tetragonal CdMn3Rh8O16 (P-4m2, no. 115) was studied in PBE+U, where its volume of the conventional unit cell equals 337.1 Å³ and its number of atoms in the cell equals 28.

tetragonal BiInO2S (P4mm, no. 99) was studied in BEEF-vdW, where its volume of the conventional unit cell equals 96.15 Å³, its number of atoms in the cell equals 5 and its volume per atom equals 19.23 Å³.

orthorhombic CsTaS3 (P2_12_12_1, no. 19) was studied in r²SCAN+rVV10, where its volume of the conventional unit cell (20 atoms) equals 555.2 Å³.

Within PET-OMat-S+D3(BJ) (machine-learned potential), tetragonal Ga2AlP3 (I-4m2, no. 119) is found to have a volume of the conventional unit cell of 242.4 Å³ and a number of atoms in the cell of 12.

Within r²SCAN+rVV10, monoclinic C12H17NO4S (P2_1, no. 4) is found to have a volume of the conventional unit cell (70 atoms) of 626.5 Å³ and a volume per atom of 8.950 Å³.

ScTaGa (P4/nmm) was studied in PET-OMat-S (machine-learned potential), where its volume of the conventional unit cell equals 117.9 Å³ and its number of formula units Z equals 2.

Ag3Ge2 (Imma) was studied in r2SCAN meta-GGA, where its volume of the conventional unit cell (Z = 8) equals 788.8 Å³.

orthorhombic CsCNS (Pnma, no. 62) was studied in PET-OMat-S (machine-learned potential), where its volume of the conventional unit cell equals 454.9 Å³ and its number of atoms in the cell equals 16.

cubic Ba2LaBiO6 (Fm-3m, no. 225) was studied in r2SCAN meta-GGA, where its volume of the conventional unit cell (40 atoms) equals 691.6 Å³.

NaAsF6 (R-3) was studied in PBE0, where its volume of the conventional unit cell (hexagonal axes, Z = 3) equals 372.7 Å³ and its volume per atom equals 15.53 Å³.

cubic Lu4PdCd (F-43m, no. 216) was studied in DFT (PBEsol), where its volume of the conventional unit cell equals 2283 Å³ and its number of formula units Z equals 16.

Ba6NpO8 (Fm-3m) was studied in r2SCAN meta-GGA, where its volume of the conventional unit cell (60 atoms) equals 1298 Å³.